First-principles data

Formula & Space group & Case & Method & Result \\
\hline
O$_{34}$RhTa$_{13}$ & P$\bar{1}$ & - & the Bethe-Salpeter equation (on r2SCAN's bands) & E$_{b}$^BSE (lowest singlet exciton) 1.395 eV; splitting between the lowest singlet and the first non-dark singlet 954 meV; energy of the lowest singlet exciton relative to the lowest triplet 452.7 meV \\
BeS$_{2}$Zn & R3m & +0.8% biaxial strain in the (0001) plane & r2SCAN-L & strain-induced change in total energy 0.982 meV per atom; average of the two in-plane principal stresses (tension taken as positive) 1.373 GPa \\
Cd$_{4}$SSe$_{2}$Te & I$\bar{4}$2m & free carriers (electrons) & HSE06 + spin-orbit coupling & Seebeck coefficient at 900 K and a carrier concentration of 1e+18 cm⁻³ -372 uV/K; Seebeck coefficient at 900 K and a carrier concentration of 1e+19 cm⁻³ -188 uV/K; Seebeck coefficient at 900 K and a carrier concentration of 1e+20 cm⁻³ -64 uV/K \\
Ca$_{2}$NiSi$_{3}$ & Pmmn & - & DFT-r2SCAN & ΔH$_{f}$ -0.6 eV per atom \\